Computed values

At the r²SCAN+rVV10 with HSE06 band edges level, orthorhombic SrCO3(101) on cubic SrTe(100) shows a valence band step from the substrate to the film of -3.16 eV and a conduction band step from the substrate to the film of 1.05 eV.
According to r2SCAN, Ca3Zn2In9 (Immm) has a n(Zn 3d) per atom summed over filled states of 10, an occupied Zn 3d band centre relative to E_F of -7.72 eV, a n(In 5s) per atom summed over filled states of 1.2, an occupied In 5s band centre relative to E_F of -5.83 eV, a n(In 5p) per atom summed over filled states of 2.5 and an occupied In 5p band centre relative to E_F of -3.10 eV.
At the r2SCAN level, a largely disordered Ru3Sr/amorphous Al2O3 stack, with 7 O/nm² at the interface (remark: a learned potential made the glass) shows an electrode work function (WF) after interface cleavage of 2.688 eV.
According to r²SCAN+rVV10, ZrTiN2 (R-3m) has a mass density of 6.47 g/cc, an E_hull (compound itself excluded from the hull) of 60 meV per atom, a crystal binding energy relative to isolated atoms of 7.09 eV/atom and a density of states at the Fermi energy of 0.39 per eV per atom.
At the r2SCAN level, the (010) TiGeSi surface (Cmcm) (Ge termination above Ti) shows a surface energy per unit area of 1.16 J/m².
At the r²SCAN+rVV10 level, a-AlMgSrON (29.7 at.% Al, 11.2 at.% Mg, 7.8 at.% Sr, 27.2 at.% O and 24.1 at.% N) (remark: a learned potential made the glass) shows a ρ of 3.32 g/cc.
According to r2SCAN, Ag2RuF6 (P4/mnc) has a mass density of 5.42 g/cc.
At the PBEsol level, Pd6PbSb (Cm) shows a DOS near E_F (about ±0.4 eV) of 0.439 states/eV per atom and a ΔE vs. P4/mmm order of -0.595 meV per atom.
At the LDA level, PbMg2Se2Te (P3m1) shows a hole eff. mass (directional harmonic avg.) of 0.306 m₀.
According to r²SCAN+rVV10, Pm-3m TaIr3(110) on I-42d ZnSiAs2(110) has a smallest cross-interface atomic separation of 2.39 Å and an interface dipole (ID) of -0.334 eV.
According to r2SCAN, Sc4Mo2In3C3 (C2/c) has an avg. Bader charge (Sc) of 1.58 e, an avg. Bader charge (Mo) of 0.78 e, an avg. Bader charge (In) of -0.76 e and an avg. Bader charge (C) of -1.87 e.
At the r2SCAN level, the (11-20) Ti4AuInC2 surface (P-6m2) (4.6 Å film) shows a DOS near E_F (about ±0.2 eV) of 0.784 states/eV per atom.
At the r²SCAN+rVV10 level, fcc Al(100) on a cubic ZrN(100) substrate shows a W_sep of 1.66 J/m², a smallest cross-interface atomic separation of 2.12 Å and a ΔΦ (film relative to the substrate) of 2.34 eV.
At the LDA level, CaGeAs2 (I-42d) (at 0.5 GPa) shows a V/N of 24.0 A^3/atom.
According to r²SCAN+U, MgMn2MoO6 (Ibca) has a total magnetic moment per atom of 1.00 μB per atom.
According to HSE06, C_O in laurionite-type Pb(OH)I (remark: further charges may be stable) has a (+4/+3) level relative to the valence band maximum of 0.12 eV, a (+4/+3) level's depth below the conduction band minimum of 3.57 eV, a (+3/+2) level relative to the valence band maximum of 0.70 eV, a (+3/+2) level's depth below the conduction band minimum of 2.98 eV, a (+2/+1) level relative to the valence band maximum of 1.68 eV and a (+2/+1) level's depth below the conduction band minimum of 2.00 eV.
According to HSE06, RbAlSi (P-6m2) (on the lattice of CsAlSi) has a computed band gap of 0.75 eV.
According to r²SCAN+rVV10, Sc4Te5Se (C2/m) has an avg. Bader charge (Sc) of 1.68 e, an avg. Bader charge (Te) of -1.06 e and an avg. Bader charge (Se) of -1.41 e.
At the r²SCAN+rVV10 level, SrLa4Sb5 (Immm) shows an avg. Bader charge (Sr) of 1.40 e, an avg. Bader charge (La) of 1.59 e and an avg. Bader charge (Sb) of -1.55 e.
At the r2SCAN level, ScNi3CuB (P6/mmm) shows a volume-normalized absorption cross section of a small nanosphere in water (400–700 nm) of 19 μm²/μm³ and a volume-normalized absorption cross section of a small nanosphere in water (700–1350 nm) of 4.1 μm²/μm³.
At the r²SCAN+rVV10 level, Rb2K2CdSb2 (R-3m) shows a conduction-band effective mass of 0.26 m₀.
According to HSE06, AgPdSn2F11 (C2/m) has a computed band gap of 2.50 eV.
According to r2SCAN, HfPd3 (R-3m) has a colour parameter L* of 79, a color coordinate a* of -1, a CIE b* of -3 and a C* of 3.
According to r²SCAN+rVV10, a-SiN0.538 (ρ = 2.270 g/cm³) (remark: a learned potential made the glass) has a pressure in the simulation cell of -5.8 GPa.
According to r2SCAN, Y5Au (C2/m) has a density of states at the Fermi level with spin-orbit coupling of 0.92 per eV per atom.
According to r2SCAN, Y2Mg2Cu3 (C2/m) has an imaginary dielectric function ε_2 (interband only) at 0.5 eV of 99, an imaginary dielectric function ε_2 (interband only) at 0.75 eV of 61, an imaginary dielectric function ε_2 (interband only) at 1 eV of 36, an imaginary dielectric function ε_2 (interband only) at 1.25 eV of 25, an imaginary dielectric function ε_2 (interband only) at 1.5 eV of 19 and an imaginary dielectric function ε_2 (interband only) at 2 eV of 14.
According to r2SCAN, La4CmN5 (I4) has a magnitude of the Cm spin magnetic moment with spin-orbit coupling of 6.08 μ_B.
At the MACE-MPA-0 (machine-learned potential) level, LaRh2Zn2B (P4/mmm) shows an elastic tensor component C44 of 49.47 GPa, a ν_VRH of 0.280, a longitudinal acoustic velocity (polycrystalline average) of 4.934 km/s, a transverse acoustic velocity v_T in polycrystalline form of 2.727 km/s and an elastic Debye temperature θ_D of 352.9 K.
According to SOGGA, the (110) ScPtNiSn surface (F-43m) (4.5 Å film) (remark: doubtful: it includes the strain energy of another functional's geometry) has a surface energy per unit area of 1.36 J/m².
At the the study of adsorption in BEEF-vdW (on RPBE's structures) level, the (100) pyrite-type RhSe2 surface (slab: large) shows a BEEF-vdW error estimate for E_ads(O) of 0.14 eV, a standard deviation σ_BEEF of the binding energy of adsorbed OOH of 0.35 eV and a Bayesian error estimate (BEEF-vdW) for the difference in oxygen and OOH adsorption energies of 0.23 eV.
According to r²SCAN+U, Cs2UBr2Cl4 (I4/mmm) has a minimum uranium–chlorine bond distance d_min of 2.62 Å, a minimum uranium–bromine bond distance d_min of 2.82 Å and a minimum cesium–bromine bond distance d_min of 3.84 Å.
At the HSE06 level, V_Pt in Li2Pt(IO3)6 (P3) shows a (+3/0) level relative to the valence band maximum of 0.56 eV, a (+3/0) level's depth below the conduction band minimum of 2.97 eV, a (0/-1) level relative to the valence band maximum of 1.47 eV and a (0/-1) level's depth below the conduction band minimum of 2.06 eV.